First-principles data

According to r²SCAN, Co₅Y (P6/mmm, hexagonal) has a unit cell volume (6 atoms) of 82.39 Å³ and a volume per atom of 13.73 Å³.
According to GAM, Ca3ScNBi2 (Immm) has a unit cell volume of 375.3 Å³, a number of atoms in the cell of 14 and a volume per atom of 26.81 Å³.
According to r²SCAN, CuNi₆Zn₅ (Immm, orthorhombic) has a unit cell volume (24 atoms) of 274.6 Å³.
According to r2SCAN+rVV10, C10H8N2O (P-1) has a unit cell volume of 412.4 Å³, a number of atoms in the cell of 42 and a volume per atom of 9.820 Å³.
At the PET-MAD-S 1.6 (machine-learned potential) level, F₆PdTl₂ (P3̄m1, trigonal) shows a unit cell volume (9 atoms) of 143.8 Å³.
According to r2SCAN+D4, BBr₂Cd₂O₃Rb (R32, rhombohedral) has a unit cell volume (hexagonal axes) of 730.3 Å³ and a number of atoms in the cell of 27.
According to PBE, Eu₃GaO (Pm3̄m, cubic) has a unit cell volume (Z = 1) of 121.4 Å³.
According to vdW-DF-C09, AuIrMo (P2₁/m, monoclinic) has a unit cell volume of 92.06 Å³ and a number of formula units Z of 2.
At the LDA level, CuS₃Sc₃Te₂ (P6̄2m, hexagonal) shows a unit cell volume (Z = 1) of 278.6 Å³.
According to r2SCAN+U, Fe₂O₈Sr₃Y (Cm, monoclinic) has a unit cell volume of 367.4 Å³ and a number of formula units Z of 2.
According to HSE06, CaWO4 (I41/a) has a unit cell volume (24 atoms) of 315.8 Å³ and a volume per atom of 13.16 Å³.
At the r2SCAN+rVV10 level, Ba2RhPt (R3m) shows a unit cell volume (hexagonal axes) of 435.5 Å³, a number of atoms in the cell of 12 and a volume per atom of 36.29 Å³.
According to PET-MAD-S 1.6 (machine-learned potential), GeRuTa (P6̄m2, hexagonal) has a unit cell volume (Z = 1) of 45.78 Å³ and a volume per atom of 15.26 Å³.
At the HSE06 level, As₂CaCd₂ (P3̄m1, trigonal) shows a unit cell volume of 121.8 Å³ and a number of atoms in the cell of 5.
According to r²SCAN, CuLaPb (P6₃mc, hexagonal) has a unit cell volume (6 atoms) of 152.7 Å³.
According to RPBE, ClPb₂Sb (P3m1, trigonal) has a unit cell volume (4 atoms) of 160.2 Å³ and a volume per atom of 40.06 Å³.
At the MS1 level, Pt₂Si₂Zr (I4/mmm, tetragonal) shows a unit cell volume (10 atoms) of 158.5 Å³ and a volume per atom of 15.85 Å³.
At the r²SCAN level, ClO₄Sr₂Ta (Pbcm, orthorhombic) shows a unit cell volume of 606.4 Å³ and a number of atoms in the cell of 32.
At the OFR2 level, Hf₂KO₆Sr (P4/mmm, tetragonal) shows a unit cell volume of 138.8 Å³, a number of formula units Z of 1 and a volume per atom of 13.88 Å³.
At the r2SCAN+rVV10 level, C7H13N3O3 (P-1) shows a unit cell volume of 411.8 Å³ and a number of formula units Z of 2.
According to PET-OMat-S (machine-learned potential), MoO₆Re (P4mm, tetragonal) has a unit cell volume (Z = 1) of 111.1 Å³.
According to PET-OMat-S (machine-learned potential), BiCsSTe (R3m, rhombohedral) has a unit cell volume (hexagonal axes) of 437.6 Å³, a number of atoms in the cell of 12 and a volume per atom of 36.47 Å³.
At the HSE06 level, BaFe₄O₇ (P6₃/m, hexagonal) (remark: not the ground state) shows a unit cell volume of 322.7 Å³, a number of formula units Z of 2 and a volume per atom of 13.44 Å³.
At the PBE level, LuAlP2 (P3m1) shows a unit cell volume of 100.2 Å³ and a number of atoms in the cell of 4.